DFT results

* La2RhIn6Sn2 in P4/mmm: r²SCAN states at the Fermi level 0.38 per eV per atom
* LiSr2ReO6 in I4/m: r²SCAN formation energy -2.59 eV per atom
* tetragonal Y2BiO2(103) contact on trigonal CaCd2As2(0001): r2SCAN+rVV10 with HSE06 band edges (remark: this method failed a lab check: a barrier's change between two metals on one substrate) electron barrier 0.46 eV, hole barrier 0.45 eV
* CuCoBr4 in I-4: r2SCAN+U+rVV10 mean spins with what they induce (Cu) 1 μB, mean spins with what they induce (Co) 3 μB
* YZrPt2 in P2_1/m: r²SCAN plasma frequency 3.46 eV, rms Fermi velocity 3.61 ×10⁵ m/s, resistivity times mean free path 16.5 ×10⁻¹⁶ Ω m², lowest plasma frequency 3.20 eV, highest plasma frequency 3.60 eV, resistivity times mean free path along best axis 15.6 ×10⁻¹⁶ Ω m²
* Li2FePd3O8 in R-3m: r²SCAN magnon bandwidth 20 meV
* potassium tetraiodoaurate (KAuI4) in P2_1/c: r2SCAN+rVV10 field gradient Vzz (K) -0.61 ×10²¹ V/m², field gradient's asymmetry (K) 0.88, quadrupole coupling size (K) 0.887 MHz, highest NQR line (K) 0.498 MHz
* CsNaV2Br8 in R-3: r2SCAN+U+rVV10 energy above hull 81 meV/atom, density 3.77 g/cm³
* RbCe2Br8 in P-1: r2SCAN+U nearest neighbours (Ce–Br) 2.74 Å, nearest neighbours (Rb–Br) 3.51 Å
* sodium hexafluoroantimonate (NaSbF6) in Fm-3m: GW (G0W0@r2SCAN) calculated band gap 11.08 eV
* BaAgInF6 in P312: r²SCAN refractive indices for light polarised (across c) 1.506, refractive indices for light polarised (along c) 1.470
* LiCo2Ge in Fm-3m: r²SCAN states at the Fermi level per eV per atom of its element (Co 3d) 0.52, states at the Fermi level per eV per atom of its element (Ge 4s) 0.018, states at the Fermi level per eV per atom of its element (Ge 4p) 0.16
* NaHgScCl6 in P-31c: r2SCAN+rVV10 mean Bader basin volume (Na) 9.4 Å³, mean Bader basin volume (Hg) 19.6 Å³, mean Bader basin volume (Sc) 9.6 Å³, mean Bader basin volume (Cl) 31.0 Å³
* (0001)-oriented Ho2TeS2 surface in P-3m1: r²SCAN surface energy 0.43 J/m²
* (110)-oriented B4CO4 surface in I-4, 16.1 Å thick film: GGA-PBEsol surface energy 1.26 J/m²
* hetaerolite (zinc manganite), start: r²SCAN: G0W0@r2SCAN band gap by G0W0 from r2SCAN 2.43 eV, least direct gap within one spin by G0W0 from r2SCAN 2.53 eV, splitting of the conduction edge between the spins by G0W0 from r2SCAN 0.00 eV, splitting of the valence edge between the spins by G0W0 from r2SCAN 0.00 eV; vs expt.: band gap 1.7 eV (spinel, p-type)
* Ti2RuSi2 in C2/m: HSE calculated band gap 0.00 eV
* Y3ZnAl2 in P4/mmm, constrained to the Sc3ZnAl2 lattice: r2SCAN+rVV10+SOC calculated band gap 0.00 eV
* MgSb2O2(PO4)2 in P1: r²SCAN calculated band gap 3.08 eV
* AgCuPO4 in I-4, at 300 K: r²SCAN lattice thermal conductivity (a) 2.5 W/(m K), lattice thermal conductivity (b) 2.5 W/(m K), lattice thermal conductivity (c) 1.2 W/(m K)
* ZrNiAg in P4/nmm: r²SCAN mean interband ε2 from 800 to 2500 nm 15
* W-doped In2O3 glass (17 cation % W): r2SCAN+rVV10 (remark: a learned potential made the glass) electronic dielectric constant 4.46, static dielectric constant 18.6
* SrVSi2O6 in C2/c, interstitial He: r²SCAN (remark: in a cell of 20 atoms) binding energy of one added He atom -1.08 eV, volume that one added He atom takes up 3.3 Å³
* BaPtBi in F-43m: r2SCAN+rVV10 formation energy -0.57 eV per atom
* BeCN2 in I-4m2: AFQMC on cohesion (against r2SCAN) correction by AFQMC to the cohesive energy -0.11 eV per atom
* GaAsTe2 in R-3m: GGA-PBEsol elastic Debye temperature 256.4 K
* KNa(SH)2 in C2/m: r2SCAN + SOC r2SCAN gap with the coupling 3.81 eV
* CaAu2Bi2 in P2_1/m: r2SCAN+rVV10 reflectance (450 nm) 56 %, reflectance (550 nm) 56 %, reflectance (633 nm) 57 %, reflectance (650 nm) 57 %
* C16H17NO2 in P-1: r2SCAN+rVV10 electrons per atom (filled shells, C 2p) 2.8, band centre from the valence band top (filled shells, C 2p) -4.67 eV, electrons per atom (filled shells, H 1s) 0.7, band centre from the valence band top (filled shells, H 1s) -4.86 eV, electrons per atom (filled shells, O 2p) 4.6, band centre from the valence band top (filled shells, O 2p) -3.22 eV
* ScNbN2 in P-6m2: r²SCAN formation energy -1.73 eV per atom
* Ni4CuSi in C2/m: r²SCAN plasma frequency 5.00 eV, rms Fermi velocity 4.12 ×10⁵ m/s, resistivity times mean free path 8.47 ×10⁻¹⁶ Ω m², lowest plasma frequency 4.66 eV, highest plasma frequency 5.30 eV, resistivity times mean free path along best axis 7.32 ×10⁻¹⁶ Ω m²
* Dy12Mn5C15 in P-62m: r²SCAN bulk modulus 118 GPa